DFT results

Within r²SCAN, TiNiAu [I4mm] is found to have a density of 11.62 g/cm³, an energy above competing phases of 8 meV/atom, a cohesive energy of 4.72 eV/atom and a states at Fermi level of 0.41 per eV per atom. ZnMnSnO4 [P4122, tetragonal] was studied in r2SCAN+U, where its electrons per atom (filled shells, Zn 3d) equals 9.9, its band centre from the valence band top (filled shells, Zn 3d) equals -5.31 eV, its electrons per atom (filled shells, Mn 3d) equals 5.2, its band centre from the valence band top (filled shells, Mn 3d) equals -2.30 eV, its electrons per atom (filled shells, Sn 5s) equals 0.7 and its band centre from the valence band top (filled shells, Sn 5s) equals -7.52 eV. Valence-band holes in TeOF2 [P21, monoclinic] was studied in HSE06 with spin–orbit coupling, where its Seebeck coefficient at 300 K (doping 1e+18 per cm³) equals 618 μV/K, its Seebeck coefficient at 300 K (doping 1e+19 per cm³) equals 420 μV/K, its Seebeck coefficient at 300 K (doping 1e+20 per cm³) equals 227 μV/K and its Seebeck coefficient at 300 K (doping 1e+21 per cm³) equals 72 μV/K. Mg replacing Sc in YScO3 [Ibca, orthorhombic] (on the 8b lattice site at 0.25, 0.25, 0.25) was studied in r2SCAN with HSE06 band edges, where its unpaired electrons (charge +1) equals 0.00, its unpaired electrons (charge 0) equals 1 and its unpaired electrons (charge -1) equals 0.00. orthorhombic Cu2GeSe3 was studied in PET-OMAD-S (machine-learned potential) (remark: without LO-TO splitting), where its top optical phonon equals 260 cm⁻¹. Cd2Be3STe4 [R3m, rhombohedral] was studied in HSE06, where its calculated smallest direct gap equals 1.378 eV. cubic perovskite SrFeO3 [Pm-3m, cubic] ((110)-plane biaxial strain: -1.5%) was studied in rVV10, where its density of states within about 0.2 eV of the Fermi level equals 0.242 states/eV per atom, its spin polarisation near the Fermi level equals -32.42 %, its largest spin moment on one atom equals 2.801 μB, its energy relative to the unstrained cell equals 5.901 meV/atom and its mean in-plane stress, positive in tension equals -5.224 GPa. When unstrained SrFeO3 (cubic perovskite, Pm-3m) is measured, the ordered moment is 2.7 μB (for Fe, spiral order, near-stoichiometric oxygen). Hf2VFe3 [R-3m, rhombohedral] was studied in r²SCAN, where its plasma frequency equals 3.95 eV, its rms Fermi velocity equals 3.62 ×10⁵ m/s, its resistivity times mean free path equals 11.9 ×10⁻¹⁶ Ω m², its lowest plasma frequency equals 3.93 eV, its highest plasma frequency equals 4.00 eV and its resistivity times mean free path along best axis equals 11.7 ×10⁻¹⁶ Ω m². Hf2ZrVMn2Si4 [Cm] was studied in MGGAC (remark: doubtful: the average over energy may be far from the value at the Fermi level itself, and can even change the other way), where its density of states within about 0.2 eV of the Fermi level equals 0.610 states/eV per atom. SrRhGe2Si [I4mm, tetragonal] was studied in r²SCAN, where its energy of formation equals -0.59 eV per atom. Within r²SCAN, ThZr2F12 [C2/m, monoclinic] is found to have a hole mass (at 13° from the normal to the ab plane) of 7.5 m_e and a hole mass (at 13° from a) of 48 m_e. Within r2SCAN+rVV10 with HSE06 band edges, Al replacing Zn in ordered Mg0.25Cd0.5Zn0.25Se [I-4, tetragonal] (under the most favorable growth conditions for the defect) is found to have a formation energy with Fermi level in mid gap of -0.56 eV.